Simulation summary

VASP (HSE06 single points, Freysoldt) gives vacancy (CN = 4 site) neighboring La (HfO2 host, Δμ(O) = −4.15 eV) a first-electron thermal trap depth below the CBM of 2.13 eV and a lattice relaxation energy for the first electron of 1.17 eV.
hybrid DFT (HSE06) gives vacancy (CN = 4 site) neighboring Si (Y2O3 host, Δμ(O) = −2 eV) a first-electron thermal trap depth below the CBM of 2.22 eV, a lattice relaxation energy for the first electron of 0.894 eV, a vertical excitation energy of the first trapped electron to the conduction band edge of 3.11 eV, an effective correlation energy U_eff of 0.904 eV and an Eb of 0.752 eV.